When cubic SrTiO3 in Pm-3m is calculated with r2SCAN with the gap of HSE06, with independent particles, the highest principal long-wave refractive index is 2.22 and the energy of the single oscillator that stands for its dispersion is 7.2 eV.